Calculated properties

the Boltzmann equation for a metal (r²SCAN, scaled by Ziman's formula, with PBEsol's spin-orbit correction) gives the scandium thallium oxide Sc3TlO [Pm-3m] an electrical resistivity due to phonon scattering at 77 K in the Ziman approximation, using r2SCAN with any correction for spin-orbit interaction of 3.75 μΩ cm.